crystal	symmetry	theory	result
caesium silver bismuth bromide double perovskite	-	r2SCAN0	unit cell volume 1453 Å³; number of atoms in the cell 40; volume per atom 36.33 Å³
silver selenide Ag4Se	P21/m	r2SCAN+rVV10	unit-cell volume 731.6 Å³; number of atoms in the cell 40; volume per atom 18.29 Å³
rhombohedral lanthanum aluminum oxide	R-3c	HSE06 hybrid DFT	cell volume V (hexagonal axes) 325.2 Å³; number of atoms in the cell 30
Ti2CoAuGe2	Pmn21	DFT (PBEsol)	volume of the unit cell (12 atoms) 177.0 Å³
BaZn2Bi2	P-3m1	DFT (PBEsol)	cell volume V (Z = 1) 150.6 Å³
Bi15 O56 Sb1 Zr16	R-3m	r2SCAN meta-GGA	cell volume V (hexagonal axes) 3765 Å³; number of formula units Z 3
Hg3 S6 Te2 Zn5	P3m1	HISS+SOC	unit cell volume 380.3 Å³; number of formula units Z 1
lithium zirconium selenide Li2Zr5Se8	C2/m	r2SCAN meta-GGA	cell volume V 634.5 Å³; number of atoms in the cell 30
S3 Se1 Te4 Zn8	C2	DFT (PBEsol)	unit-cell volume 757.4 Å³; number of formula units Z 2
Ir2SiO7	P21	r2SCAN meta-GGA	unit cell volume 244.2 Å³; number of atoms in the cell 20; volume per atom 12.21 Å³
Cd2 Mg1 S1 Se2	Immm	PBEsol0+SOC	conventional cell volume 247.6 Å³; number of atoms in the cell 12
Bi1 Ge2 S5 Sb1	Cm	r2SCAN meta-GGA	unit cell volume 448.6 Å³; number of formula units Z 2
Ge1 O6 Ru2	P-31m	GAM	volume of the conventional unit cell 92.81 Å³; number of atoms in the cell 9; volume per atom 10.31 Å³
intermetallic Y5Ru4Sn	P4/mmm	r2SCAN meta-GGA	cell volume 209.5 Å³; number of atoms in the cell 10
gallium(III) phosphate	P6222	HSE06 hybrid DFT	cell volume (Z = 3) 271.0 Å³
O1 S1 Zn2	P41212	r2SCAN+rVV10	unit cell volume (Z = 4) 251.5 Å³